According to G0W0 from r2SCAN (with r2SCAN's spin-orbit coupling added), MgCd2Te3 [I-4m2, tetragonal] has a calculated spin-orbit-corrected G0W0 minimum direct gap of 2.19 eV and a calculated G₀W₀+SOC gap difference E_g(direct) − E_g(fundamental) of 0.00 eV.
At the GGA-PBEsol level, Mg4MnSTe4 [I-4, tetragonal] shows a formation energy of -0.7 eV per atom.
At the r2SCAN+U level, CsK2CrO4 [I-42m, tetragonal] shows a d_NN(Cr–O) of 1.71 Å, a d_NN(K–O) of 2.61 Å and a d_NN(Cs–O) of 3.22 Å.
According to r2SCAN+U ΔSCF, scaled to measurement, xenotime yttrium phosphate has an estimated position of the lowest-energy 4f–5d absorption of trivalent cerium of 3.91 eV.
According to evGW0@PBEsol, neutral v_O (site 2 of 3) in vanadium pentoxide [Fdd2, orthorhombic] (28-atom supercell) has a calculated energy gap between occupied and unoccupied states of 3.324 eV.
According to r2SCAN+rVV10, Hf(HPO3)2 [P-3m1, trigonal] has an electron effective mass m* of 0.88 m0.
At the r²SCAN level, Ag2GaBSe4(110) surface [I-4, tetragonal] shows a specific surface energy of 0.6 J/m^2.
At the r2SCAN shifted to the HSE06 gap+SOC level, Au4AtCl3 [Cmm2] shows a n_a(589 nm) of 2.81, a n (E ∥ b, λ = 589 nm) of 2.81 and a refractive index n_c at 589 nm of 2.61.
According to r2SCAN+rVV10 with HSE06 band edges, P63/mmc Ti3AlC2(0001) on Cc Cu2GeSe3(010) (remark: this method failed a lab check: a barrier's change between two metals on one substrate) has an n-type SBH of -0.17 eV and a p-type SBH of 0.65 eV.
According to r²SCAN, LaAuZn2Ge [Imm2, orthorhombic] has a bare intraband plasma frequency ħω_p of 4.90 eV, an unscreened plasma energy (minimum over polarisation directions) of 4.69 eV, an energy of the lowest-lying plasmon of 13.08 eV, a solar absorptance of an opaque sample of 44 %, a fraction of daylight transmitted by a 10-nm-thick film of 24 % and a spectral width of the indefinite-permittivity range of 0.00 eV.
According to r²SCAN, alpha-tin (+2.4% (001) biaxial strain) has an average DOS within approximately ±0.2 eV of the Fermi level of 0.047 states/eV per atom, an energy relative to the unstrained structure of 8.286 meV/atom and an average in-plane stress (tensile positive) of 1.496 GPa.
At the r2SCAN+rVV10 level, Cs3Sc2CrSe6 [C2/m, monoclinic] shows a mean Bader effective charge Q_B of Cs of 0.76 e, a mean Bader effective charge Q_B of Sc of 1.82 e, a mean Bader effective charge Q_B of Cr of 1.31 e and a mean Bader effective charge Q_B of Se of -1.20 e.
According to r²SCAN, TiRhIrIn [I-4m2, tetragonal] has a plasma frequency of 4.61 eV, an RMS Fermi velocity of 6.75 ×10⁵ m/s, a product of resistivity and mean free path of 15.8 ×10⁻¹⁶ Ω m², a minimum unscreened plasma frequency of 1.87 eV, a highest plasma frequency ω_p in any direction of 7.53 eV and a product of resistivity and electron mean free path along the most favourable axis of 5.97 ×10⁻¹⁶ Ω m².
At the r²SCAN level, Pd4Cu4Au3 [Immm, orthorhombic] shows a real part of the dielectric constant at a wavelength of 633 nm of -9.0 and an imaginary relative permittivity (2nk) at 633 nm of 15.
According to r²SCAN, Ba4YZn5 [P4/mmm, tetragonal] has a compression modulus of 28 GPa.
According to r²SCAN, Sc6As5S [C2/m] has a real part of the dielectric constant at a wavelength of 633 nm of 10 and an imaginary relative permittivity (2nk) at 633 nm of 11.